First-principles data

Q: What does LDA give for Fr2RhF5 [P4/mmm]?
A: The total spin moment is 0.30 μB per formula unit.

Q: What does r2SCAN give for LiOsBrF5 [P4/n]?
A: The total spin moment is 0.00 μB per formula unit.

Q: What does r²SCAN+rVV10 give for Ag3PSe4 [P21212]?
A: The total spin moment is 0.00 μB per formula unit.

Task: estimate the r2SCAN result for Ag2AlO2 [P-3m1].
Answer: total spin moment 0.00 μB per formula unit

Task: estimate the HSE06 result for Sc2GaTiO6 [R-3].
Answer: total spin moment 0.00 μB per formula unit

Q: What does r2SCAN give for RbAgO [I4/mmm]?
A: The total spin moment is 0.00 μB per formula unit.

Q: What does HSE06 give for Gd2Ni2O5 [P4/mmm] (remark: the magnetic order is undecided)?
A: The total spin moment is 0.00 μB per formula unit.

Task: estimate the r²SCAN+rVV10 result for CoTiO3 [R-3] (remark: other calculations of this phase find no net moment).
Answer: total spin moment 3.0 μB per formula unit